DFT results

Na8I3Br4 (space group C2/m) | r2SCAN+rVV10 | average Bader charge of Na: 0.86 e | average Bader charge of I: -0.90 e | average Bader charge of Br: -0.91 e
Li2Tl3NpSe6 (lithium thallium neptunium selenide) (space group C2/m) | r2SCAN+rVV10 | average Bader charge of Li: 0.90 e | average Bader charge of Tl: 0.61 e | average Bader charge of Np: 1.81 e | average Bader charge of Se: -0.91 e
Nb6VW2 intermetallic (space group C2/m) | r²SCAN | average Bader charge of Nb: 0.23 e | average Bader charge of V: 0.55 e | average Bader charge of W: -0.95 e
Fr2NaScAt6 (space group Fm-3m) | r2SCAN+rVV10 | average Bader charge of Fr: 0.83 e | average Bader charge of Na: 0.85 e | average Bader charge of Sc: 1.74 e | average Bader charge of At: -0.71 e
Na3Sc2MoO6 (space group C2/m) | r2SCAN+U | average Bader charge of Na: 0.86 e | average Bader charge of Sc: 2.05 e | average Bader charge of Mo: 1.85 e | average Bader charge of O: -1.42 e
Zr2Cr3Ru (space group Cmcm) | r²SCAN | average Bader charge of Zr: 1.28 e | average Bader charge of Cr: -0.23 e | average Bader charge of Ru: -1.87 e
ZnCrPa2O8 (zinc chromium protactinium oxide) (space group C2/m) | r²SCAN | average Bader charge of Zn: 1.36 e | average Bader charge of Cr: 2.09 e | average Bader charge of Pa: 3.00 e | average Bader charge of O: -1.18 e
LaPd10Pt2 intermetallic (space group Fmmm) | r²SCAN | average Bader charge of La: 1.76 e | average Bader charge of Pd: -0.11 e | average Bader charge of Pt: -0.31 e
Sc3NiRu2Ga3 intermetallic (space group P-62m) | r²SCAN | average Bader charge of Sc: 1.53 e | average Bader charge of Ni: -0.92 e | average Bader charge of Ru: -1.56 e | average Bader charge of Ga: -0.18 e
TcBr3 (technetium bromide) (space group P63/mcm) | r2SCAN+rVV10 | average Bader charge of Tc: 1.14 e | average Bader charge of Br: -0.38 e
Ba3Ag2In3 intermetallic (space group C2/m) | r²SCAN | average Bader charge of Ba: 1.18 e | average Bader charge of Ag: -0.69 e | average Bader charge of In: -0.72 e
C13H10BrN3O2 (space group P-1) | r2SCAN+rVV10 | average Bader charge of C: 0.34 e | average Bader charge of H: 0.08 e | average Bader charge of O: -1.18 e | average Bader charge of N: -0.92 e | average Bader charge of Br: -0.09 e
Ba3Ir4Si16 (barium iridium silicide) (space group I4/mmm) | r²SCAN | average Bader charge of Ba: 1.24 e | average Bader charge of Ir: -2.04 e | average Bader charge of Si: 0.28 e
Cu2As2O7 (space group C2/m) | r2SCAN+U | average Bader charge of Cu: 1.34 e | average Bader charge of As: 2.89 e | average Bader charge of O: -1.21 e
ordered Hf2Ge0.5Si0.5C (space group P-6m2) | r²SCAN | average Bader charge of Hf: 1.71 e | average Bader charge of Ge: -1.18 e | average Bader charge of Si: -1.23 e | average Bader charge of C: -2.22 e
Y10PdCd3 intermetallic (space group P63/mmc) | r²SCAN | average Bader charge of Y: 1.00 e | average Bader charge of Pd: -2.95 e | average Bader charge of Cd: -2.10 e